formula	space group	system	functional	remark	surface energy [J/m2]
HfO2	P42/nmc	(100) surface, 7.0 Å film	PET-OMat-S (machine-learned potential)	-	0.97
Mg4P6N12S	I-43m, No. 217	(1 1 0) face	DFT (r2SCAN)	may be polar	2.25
LiAcTe2	Fm-3m, No. 225	(2 1 0) face	r²SCAN+rVV10	perhaps lowered by a distortion	0.37
rock-salt AgCl	-	(0 0 1) face, 5.4 Å film	PW91	-	0.17
Ir2GaB2	I4/mmm, No. 139	(0 0 1) face	DFT-PBE	-	1.45
TiGeO4	P21/c, No. 14	(0 0 1) face, 7.4 Å film	TPSS	doubtful: it includes the strain energy of another functional's geometry	1.18
Pa2O5	C2/c, No. 15	(1 1 0) face	DFT-PBE	-	0.68
Pb5Sn4Te10	R-3m, No. 166	(0001) face	DFT (r2SCAN)	-	0.07
Pt3NiSi4	P21/m, No. 11	(0 1 0) face, 8.8 Å film	DFT (LDA)	doubtful: it includes the strain energy of another functional's geometry	2.01
AlB2-type TiB2	-	(10-11) face	r²SCAN+rVV10	-	3.54
Sc2Au2Sn	P4/mbm	(221) surface	DFT (r2SCAN)	-	1.22
MoB	I41/amd, No. 141	(1 1 0) face, 4.4 Å film	DFT (r2SCAN)	doubtful: it includes the strain energy of another functional's geometry	2.76
InGaAlAs3	Imm2, No. 44	(0 1 0) face, 4.1 Å film	PET-OMAD-S+D3(BJ) (machine-learned potential)	-	0.79
Au2SnTe3	Imm2	(100) surface, 6.8 Å film	DFT-PBE	doubtful: it includes the strain energy of another functional's geometry	0.22
ThCr2Si2-type BaRu2As2	-	(1 0 1) face, 3.9 Å film	PET-MAD-S 1.6 (machine-learned potential)	-	1.37
SrPt3	R-3m	(0001) surface	DFT (r2SCAN)	-	1.30